Compound & Space group & Method & Result \\
\hline
monoclinic Na$_{2}$Tl$_{2}$Se$_{3}$ & C2/m, #12 & r²SCAN+rVV10 & avg. Bader charge (Na) 0.85 e; avg. Bader charge (Tl) 0.55 e; avg. Bader charge (Se) -0.94 e \\
tetragonal ScNbRu$_{2}$ & P4/mmm, #123 & DFT (r2SCAN) & avg. Bader charge (Sc) 1.52 e; avg. Bader charge (Nb) 1.23 e; avg. Bader charge (Ru) -1.38 e \\
tetragonal Ni$_{5}$Zn$_{2}$AlB$_{2}$ & P4/mbm, #127 & DFT (r2SCAN) & avg. Bader charge (Ni) -0.47 e; avg. Bader charge (Zn) 0.54 e; avg. Bader charge (Al) 1.78 e; avg. Bader charge (B) -0.26 e \\
tetragonal MnPt$_{5}$As & P4/mmm, #123 & DFT (r2SCAN) & avg. Bader charge (Mn) 1.16 e; avg. Bader charge (Pt) -0.32 e; avg. Bader charge (As) 0.44 e \\
cubic Sc$_{4}$NiGa$_{12}$ & Im-3m, #229 & DFT (r2SCAN) & avg. Bader charge (Sc) 1.45 e; avg. Bader charge (Ni) -0.57 e; avg. Bader charge (Ga) -0.44 e \\
orthorhombic CaCuSn$_{2}$ & Immm, #71 & DFT (r2SCAN) & avg. Bader charge (Ca) 1.39 e; avg. Bader charge (Cu) -0.47 e; avg. Bader charge (Sn) -0.46 e \\
rhombohedral PbBrCl (lead chlorobromide) & R-3m, #166 & r²SCAN+rVV10 & avg. Bader charge (Pb) 1.27 e; avg. Bader charge (Br) -0.59 e; avg. Bader charge (Cl) -0.67 e \\
C13H14ClN3O3 & P-1 & r²SCAN+rVV10 & avg. Bader charge (C) 0.24 e; avg. Bader charge (H) 0.27 e; avg. Bader charge (O) -1.25 e; avg. Bader charge (N) -1.00 e; avg. Bader charge (Cl) -0.24 e \\
MgPd2Si2 & Fmmm & DFT (r2SCAN) & avg. Bader charge (Mg) 1.65 e; avg. Bader charge (Pd) -0.93 e; avg. Bader charge (Si) 0.11 e \\
Mg2Ge & Pnma & DFT (r2SCAN) & avg. Bader charge (Mg) 1.54 e; avg. Bader charge (Ge) -3.08 e \\
monoclinic Tl$_{4}$AsI$_{7}$ & C2/m, #12 & r²SCAN+rVV10 & avg. Bader charge (Tl) 0.63 e; avg. Bader charge (As) 0.60 e; avg. Bader charge (I) -0.45 e \\
ScMgZnSn & Pmmm & DFT (r2SCAN) & avg. Bader charge (Sc) 1.35 e; avg. Bader charge (Mg) 1.45 e; avg. Bader charge (Zn) -1.09 e; avg. Bader charge (Sn) -1.71 e \\
Ca4Pd2AgAu & R-3m & DFT (r2SCAN) & avg. Bader charge (Ca) 1.35 e; avg. Bader charge (Pd) -1.44 e; avg. Bader charge (Ag) -1.07 e; avg. Bader charge (Au) -1.45 e \\
Y3Ni6Si2 & Im-3m & DFT (r2SCAN) & avg. Bader charge (Y) 1.52 e; avg. Bader charge (Ni) -0.56 e; avg. Bader charge (Si) -0.49 e \\
rhombohedral PdAu$_{2}$Bi$_{4}$ & R-3m, #166 & r²SCAN+rVV10 & avg. Bader charge (Pd) -0.40 e; avg. Bader charge (Au) -0.63 e; avg. Bader charge (Bi) 0.42 e \\
antiperovskite Sc$_{3}$TlC & - & DFT (r2SCAN) & avg. Bader charge (Sc) 1.57 e; avg. Bader charge (Tl) -2.35 e; avg. Bader charge (C) -2.38 e \\
Ag4PoSe & Amm2 & DFT (r2SCAN) & avg. Bader charge (Ag) 0.20 e; avg. Bader charge (Po) -0.20 e; avg. Bader charge (Se) -0.60 e \\
rhombohedral V$_{4}$Re & R-3m, #166 & DFT (r2SCAN) & avg. Bader charge (V) 0.50 e; avg. Bader charge (Re) -1.99 e \\
hexagonal BiRh$_{2}$Te$_{2}$ & P6$_{3}$/mmc, #194 & r²SCAN+rVV10 & avg. Bader charge (Bi) 0.48 e; avg. Bader charge (Rh) -0.35 e; avg. Bader charge (Te) 0.11 e \\
melilite-type Ba$_{2}$MgGe$_{2}$O$_{7}$ & - & DFT (r2SCAN) & avg. Bader charge (Ba) 1.64 e; avg. Bader charge (Mg) 1.75 e; avg. Bader charge (Ge) 2.40 e; avg. Bader charge (O) -1.41 e \\
triclinic C$_{8}$H$_{6}$O$_{4}$S$_{2}$W & P-1, #2 & r²SCAN+rVV10 & avg. Bader charge (W) 1.68 e; avg. Bader charge (H) 0.04 e; avg. Bader charge (C) 0.41 e; avg. Bader charge (O) -1.16 e; avg. Bader charge (S) -0.26 e \\
monoclinic C$_{14}$H$_{17}$NO$_{5}$ & P2$_{1}$, #4 & r²SCAN+rVV10 & avg. Bader charge (C) 0.22 e; avg. Bader charge (H) 0.06 e; avg. Bader charge (O) -0.91 e; avg. Bader charge (N) 0.43 e \\
tetragonal Sr$_{2}$Eu$_{2}$SbAsO & I4mm, #107 & r²SCAN+rVV10 & avg. Bader charge (Sr) 1.42 e; avg. Bader charge (Eu) 1.31 e; avg. Bader charge (Sb) -2.00 e; avg. Bader charge (As) -1.99 e; avg. Bader charge (O) -1.47 e \\
LaCrMnC2 & I-4m2 & DFT (r2SCAN) & avg. Bader charge (La) 1.52 e; avg. Bader charge (Cr) 1.01 e; avg. Bader charge (Mn) 0.75 e; avg. Bader charge (C) -1.64 e \\